We ran r²SCAN on hexagonal Ag2Ga2In in No. 194 and found that its unit cell volume is 204.9 Å³, its number of formula units Z is 2 and its volume per atom is 20.49 Å³.
We ran r2SCAN+D3(BJ) on alpha-arsenic selenide and found that its unit cell volume is 523.5 Å³ and its number of formula units Z is 4.
When tetragonal Cs2I5Sc in No. 123 is calculated with HSE12s, the unit cell volume (Z = 1) is 411.0 Å³.
When La2NiLiGe4 in Amm2 is calculated with GGA-PBEsol, the unit cell volume is 309.4 Å³ and the number of formula units Z is 2.
We ran vdW-DF3-opt2 on cubic Au7Ho in No. 225 and found that its unit cell volume is 590.1 Å³ and its number of formula units Z is 4.
When monoclinic Hg2Se3Zn in No. 8 is calculated with N12, the unit cell volume is 323.8 Å³ and the number of atoms in the cell is 12.
We ran LAK on BaSrScBiO6 in R3 and found that its unit cell volume (hexagonal axes, 30 atoms) is 442.1 Å³ and its volume per atom is 14.74 Å³.
We ran r²SCAN on orthorhombic boron trioxide in No. 63 and found that its unit cell volume (20 atoms) is 199.4 Å³ and its volume per atom is 9.970 Å³.
We ran HSE on hexagonal titania in No. 180 and found that its unit cell volume is 175.6 Å³ and its number of formula units Z is 3.
When trigonal Be2F5Rb in No. 150 is calculated with r²SCAN, the unit cell volume (Z = 1) is 115.0 Å³.
When wurtzite magnesium telluride is calculated with r²SCAN, the unit cell volume is 134.9 Å³ and the number of formula units Z is 2.
When tetragonal BaFeP2Rh in No. 119 is calculated with SevenNet-0 (machine-learned potential), the unit cell volume is 194.3 Å³ and the number of formula units Z is 2.
When hexagonal PtTe in No. 194 is calculated with r²SCAN, the unit cell volume (4 atoms) is 87.56 Å³.
We ran GGA-PBE on orthorhombic GaInS2 in No. 23 and found that its unit cell volume is 385.5 Å³ and its number of formula units Z is 4.
We ran PBE+D3 on monoclinic Bi3ClO4 in No. 15 and found that its unit cell volume is 597.8 Å³ and its number of formula units Z is 4.
When tetragonal GaNaSe2 in No. 119 is calculated with r2SCAN+rVV10, the unit cell volume is 187.1 Å³ and the number of formula units Z is 2.
We ran r2SCAN+rVV10 on monoclinic BiInLaSb in No. 12 and found that its unit cell volume is 486.1 Å³ and its number of atoms in the cell is 16.
We ran r2SCAN+D3(BJ) on triclinic C7H7NO3S in No. 2 and found that its unit cell volume (38 atoms) is 369.9 Å³.
We ran r²SCAN on tetragonal LaNi2P2 in No. 139 and found that its unit cell volume (10 atoms) is 154.9 Å³.
When γ-magnesium orthogermanate is calculated with rigid-ion Morse (force field), the unit cell volume is 580.6 Å³ and the number of atoms in the cell is 56.
When La2Ge2S in R-3m is calculated with GAM, the unit cell volume (hexagonal axes) is 384.0 Å³, the number of formula units Z is 3 and the volume per atom is 25.60 Å³.
We ran GGA-PBEsol on cubic Laves phase LuAl2 in Fd-3m and found that its unit cell volume (Z = 8) is 451.7 Å³.
We ran r²SCAN on hexagonal CdHfIn2O6 in No. 187 and found that its unit cell volume (Z = 1) is 138.1 Å³.
We ran r²SCAN on orthorhombic GaIn2Rh2 in No. 71 and found that its unit cell volume is 175.7 Å³ and its number of atoms in the cell is 10.